{"formula": "HZO (HfZrO4)", "sg": "Pc, #7", "case": "nearest-neighbor Y_Zr–Y_Zr pair, long-range-ordered alloy", "xc": "HSE", "metastable transition level above valence band (0/-1) [eV]": 1.32, "metastable transition level below conduction band (0/-1) [eV]": 4.26, "metastable transition level above valence band (-1/-2) [eV]": 0.76, "metastable transition level below conduction band (-1/-2) [eV]": 4.82}
{"formula": "Pm-3n Nb3Te(111) on R-3m RbPrSe2(0001)", "xc": "r2SCAN+rVV10", "remark": "this method failed a lab check: work of separation", "work of separation [J/m²]": 0.27}
{"formula": "strontium copper zinc oxide Sr9Cu2Zn4O14", "sg": "C2/m, #12", "case": "v_Cu center, growth conditions most conducive to defect formation", "xc": "r2SCAN with HSE06 band edges", "formation energy with Fermi level at valence band top (charge +1) [eV]": 1.34, "formation energy with Fermi level at valence band top (charge 0) [eV]": 2.14, "formation energy with Fermi level at valence band top (charge -1) [eV]": 3.06}
{"formula": "barium tantalum nitride Ba5TaN5", "sg": "Pbcm, #57", "xc": "r2SCAN+SOC", "valence spin splitting [meV]": 0.00, "valence spin splitting coefficient α [eV Å]": 0.00, "conduction spin splitting [meV]": 0.00, "conduction spin splitting coefficient α [eV Å]": 0.00}
{"formula": "intermetallic Pt3Ga5", "sg": "P63mc, #186", "case": "NSP calculation", "xc": "r²SCAN", "volume [Å³/atom]": 17.0}
{"formula": "cesium rubidium potassium fluoride CsRb4K3F8", "sg": "R-3m, #166", "xc": "r²SCAN", "distance to the next valence band [eV]": 0.00}
{"formula": "tantalum tin boride Ta4SnB3", "sg": "P63/mmc, #194", "xc": "r²SCAN", "volume [Å³/atom]": 14.1}
{"formula": "Mg3ZnO4", "sg": "I4/mmm", "xc": "AFQMC on the volume (with the RPA's size correction)", "bulk modulus by AFQMC [GPa]": 165, "volume by AFQMC [Å³ per atom]": 9.46, "correction by AFQMC to the volume [%]": 0.6}
{"formula": "melt-quenched amorphous Si0.55P0.3K0.15O1.93", "xc": "r2SCAN+rVV10", "remark": "a learned potential made the glass; the cells have voids", "Cahill-Pohl minimum thermal conductivity at 300 K [W/(m K)]": 0.85, "Cahill-Pohl minimum thermal conductivity at high temperature [W/(m K)]": 0.94, "longitudinal speed of sound [km/s]": 4.70, "transverse speed of sound [km/s]": 2.78}
{"formula": "CBTSe (BaCu2SnSe4)", "sg": "Ama2, #40", "xc": "r2SCAN+rVV10", "hole mass (along a) [m_e]": 0.66, "hole mass (along c) [m_e]": 3.2, "hole mass (along b) [m_e]": 4.4}
{"formula": "neodymium ruthenium phosphide NdRu2P2", "sg": "I4/mmm, #139", "case": "(001) slab, outermost layer a half-occupied layer of Nd, subsurface P", "xc": "r²SCAN", "surface energy [J/m2]": 1.09}
{"formula": "strontium zinc rhodium oxide Sr2ZnRhO6", "sg": "R-3, #148", "xc": "r²SCAN", "energy above hull [meV/atom]": 0.0, "cohesive energy [eV/atom]": 4.65, "density [g/cm³]": 5.96}
{"formula": "yttrium iron cobalt germanide Y2FeCoGe4", "sg": "C2, #5", "case": "Amm2 configuration", "xc": "r2SCAN+rVV10", "density of states within about 0.4 eV of the Fermi level [states/eV per atom]": 0.693}
{"formula": "intermetallic PdPt2Ag12Au21(001) surface", "sg": "P-1, #2", "xc": "RPBE", "surface energy [J/m2]": 0.59}
{"formula": "Fe5Li4Sb3O16", "sg": "Cm, #8", "xc": "r2SCAN+U", "net spin moment (with spin-orbit coupling) [μB per formula unit]": 5.00}
{"formula": "intermetallic Ru2Al3", "sg": "I4/mmm, #139", "xc": "r²SCAN", "mean phonon frequency (Ru) [cm-1]": 188, "mean phonon frequency (Al) [cm-1]": 310}